* Y4Te3Se3S [C2]: DFT-LDA (remark: doubtful: it includes the strain energy of another functional's geometry) energy of mixing from Y4Te3S4 and Y4Te3Se4 in the C2/m structure 7.069 meV/atom